DFT-LDA gives cubic MnV (Pm-3m) a unit-cell volume (Z = 1) of 22.27 Å³ and a volume per atom of 11.14 Å³.
r2SCAN+U predicts that CaCu4Mn2O8 (I4/mmm) has a cell volume V of 399.9 Å³, a number of formula units Z of 2 and a volume per atom of 13.33 Å³.
DFT (PBEsol) predicts that theta-TaN has a cell volume of 21.31 Å³ and a number of atoms in the cell of 2.
HSE06 hybrid DFT predicts that monoclinic ordered Mn8Si0.5Ge0.5 (C2/m) has a unit-cell volume of 378.2 Å³ and a number of atoms in the cell of 36.
PET-OMat-S (machine-learned potential) gives rhombohedral Ga2Pt4MnRe (R-3m) a conventional cell volume (hexagonal axes) of 370.4 Å³ and a number of formula units Z of 3.
r2SCAN meta-GGA predicts that rhombohedral Cu3Cs2O4 (R-3m) has a cell volume V (hexagonal axes, 27 atoms) of 493.8 Å³ and a volume per atom of 18.29 Å³.
r2SCAN meta-GGA predicts that cubic NbAlPb2O6 (Fm-3m) has a cell volume (40 atoms) of 482.9 Å³.
r2SCAN+rVV10 gives triclinic Hg4BClF3 (P1) a unit-cell volume (Z = 1) of 187.2 Å³.
DFT (PBEsol) gives monoclinic Zn2Cd2Mg2Te5Se (C2) a cell volume (Z = 2) of 733.4 Å³ and a volume per atom of 30.56 Å³.
DFT-LDA predicts that rhombohedral ZrMg (R-3m) has a unit-cell volume (hexagonal axes) of 126.3 Å³ and a number of atoms in the cell of 6.
SevenNet-0 (machine-learned potential) predicts that orthorhombic NiCo2Mo (Fmmm) has a volume of the conventional unit cell (Z = 4) of 189.2 Å³ and a volume per atom of 11.82 Å³.
SevenNet-l3i5 (machine-learned potential) gives cubic SnLa3O (Pm-3m) a unit cell volume (5 atoms) of 130.2 Å³.
r2SCAN meta-GGA predicts that orthorhombic In2Pd3Ti (Cmmm) has a conventional cell volume of 406.1 Å³ and a number of atoms in the cell of 24.
MACE-MPA-0 (machine-learned potential) predicts that monoclinic Ga2InAg3O6 (C2/m) has a unit cell volume of 322.3 Å³ and a number of atoms in the cell of 24.
PET-OMat-S (machine-learned potential) predicts that tetragonal AlSi2NbO8 (I-4m2) has a unit-cell volume of 240.7 Å³, a number of atoms in the cell of 24 and a volume per atom of 10.03 Å³.
r2SCAN meta-GGA gives orthorhombic CuAgS (Cmme) a unit-cell volume of 243.5 Å³ and a number of atoms in the cell of 12.
DFT (PBE) predicts that cubic NiV2 (Fm-3m) has a conventional cell volume of 174.3 Å³, a number of formula units Z of 4 and a volume per atom of 14.53 Å³.
PET-OMAD-S (machine-learned potential) predicts that orthorhombic AlAu4 (Cmmm) has a unit cell volume of 175.6 Å³ and a number of atoms in the cell of 10.
r2SCAN+U predicts that Mn2Ti3GeO12 (Cmm2) has a unit cell volume of 355.7 Å³, a number of atoms in the cell of 36 and a volume per atom of 9.880 Å³.
DFT (PBE) gives h-ScN (P6_3/mmc) a cell volume (Z = 2) of 54.05 Å³ and a volume per atom of 13.51 Å³.
SevenNet-l3i5+D3(BJ) (machine-learned potential) gives tetragonal ordered Ba0.75Sr0.25FCl (I4mm) a volume of the unit cell of 543.4 Å³ and a number of atoms in the cell of 24.
DFT (PBEsol) predicts that Ta2MoGa (P4/mmm) has a unit cell volume (4 atoms) of 64.90 Å³.
DFT (PBEsol) predicts that monoclinic CoRh (C2/m) has a unit cell volume of 96.33 Å³ and a number of formula units Z of 4.
r2SCAN meta-GGA predicts that tetragonal Pd6MoMg (P4/mmm) has a conventional cell volume (Z = 1) of 120.0 Å³ and a volume per atom of 15.00 Å³.